First-principles data

Compound  Symmetry  Theory  Remark  Result
Sr6HfO8  Fm-3m  r²SCAN  -  cell volume 1040 Å³; number of atoms in the cell 60
CH6N8O5  P21/m  r²SCAN+rVV10  -  unit cell volume 379.2 Å³; number of atoms in the cell 40; volume per atom 9.480 Å³
Cd6Zn2SSe7  P3m1  r²SCAN+SOC  -  unit-cell volume 429.4 Å³; number of formula units Z 1; volume per atom 26.84 Å³
HfTi3O8  P3m1  GFN1-xTB (tight binding)  -  conventional cell volume 274.3 Å³; number of formula units Z 1; volume per atom 22.86 Å³
K5H4I  Immm  PBEsol+D3  -  cell volume V (20 atoms) 542.6 Å³
GaSb3As4  P-3m1  HSE06  -  cell volume 185.8 Å³; number of atoms in the cell 8; volume per atom 23.22 Å³
Hf2ZrTiS4Se4  P1  HSE06+D3(BJ)  -  volume of the conventional unit cell 257.5 Å³; number of atoms in the cell 12
NaAlTe2  Pna21  r²SCAN  -  volume of the unit cell 550.2 Å³; number of formula units Z 4
L10 CuPd  P4/mmm  MEAM (force field)  -  unit cell volume (Z = 1) 25.41 Å³
SrMgSn2O6  R3  MACE-MPA-0 (machine-learned potential)  -  unit-cell volume (hexagonal axes, Z = 3) 394.7 Å³; volume per atom 13.16 Å³
BaZnOS  Cmcm  HSE06+D3  -  unit cell volume (16 atoms) 298.7 Å³
CrPt2Ni  P4/mmm  HSE03  -  volume of the unit cell (4 atoms) 56.21 Å³
CuAl3  Pm-3n  SevenNet-0 (machine-learned potential)  -  cell volume 125.3 Å³; number of formula units Z 2
half-Heusler HfCoSb  F-43m  r²SCANh  -  cell volume V 217.1 Å³; number of atoms in the cell 12
Ag6Si2O7  P2/c  r²SCAN  -  unit-cell volume 402.9 Å³; number of atoms in the cell 30
Zr2Ti2Zn  Cmmm  HSE06  -  cell volume V (20 atoms) 384.2 Å³
MgZnO2  R-3m  PBEsol  -  cell volume (hexagonal axes) 114.3 Å³; number of atoms in the cell 12
SnSi2Ge  Cm  HSE06  -  conventional cell volume 384.6 Å³; number of formula units Z 4
KSrI3  R3c  r²SCAN  -  unit cell volume (hexagonal axes, 30 atoms) 1452 Å³
BiScO3  R3c  WC  -  cell volume (hexagonal axes, Z = 6) 403.7 Å³
NaAlSe2  R-3m  PBEsol+D3  -  cell volume (hexagonal axes) 244.3 Å³; number of formula units Z 3; volume per atom 20.35 Å³
Mn2PI  R-3m  PBE  -  cell volume (hexagonal axes, Z = 3) 242.8 Å³
RbTlFe2Br8  P-1  r²SCAN+U+rVV10  -  unit cell volume (Z = 1) 429.4 Å³
Ni3Mo2N4  P-1  r²SCAN  -  cell volume V 519.5 Å³; number of formula units Z 6
Ag4HfF10  I4/m  r²SCAN  -  cell volume 400.8 Å³; number of formula units Z 2
MgHfSb  P4/nmm  HSE06  -  unit cell volume (6 atoms) 136.4 Å³
PdNiBi  P-62m  r²SCAN  -  cell volume V (Z = 3) 159.7 Å³
MnOTe  Imm2  MACE-MPA-0 (machine-learned potential)  doubtful  unit-cell volume (Z = 8) 578.2 Å³; volume per atom 24.09 Å³
TiVO4  Cmmm  SevenNet-l3i5 (machine-learned potential)  -  volume of the unit cell (12 atoms) 126.0 Å³
Fe2Hf5O13  P2/m  PBE  -  unit cell volume 272.8 Å³; number of formula units Z 1
zinc-blende BP  F-43m  PBE+D3(BJ)  -  cell volume 93.57 Å³; number of atoms in the cell 8; volume per atom 11.70 Å³
LaY  R3m  r²SCAN  -  volume of the conventional unit cell (hexagonal axes, Z = 9) 633.6 Å³